First-principles data

Li2SrSiO4 (P3121) | DFT-r2SCAN | clamped-ion dielectric permittivity ε(∞): 2.83 | ε0 − ε∞: 5.00 | real part of the refractive index: 1.68 | birefringence: 0.005 | below-gap reflectance: 0.065 | clamped-ion polarisability: 8.15 Å³ per formula unit